First-principles data

formula & space group & method & remark & energy of mixing ΔE$_{mix}$ (reference states: ScRhZn$_4$ and ScRhCd$_4$, both in space group F$\bar{4}$3m) [meV atom⁻¹] \\
\hline
Cd$_2$Zn$_2$RhSc & Imm2, #44 & GGA-PBEsol & doubtful: the cell and its end members may not have kept one structure & 47.10 \\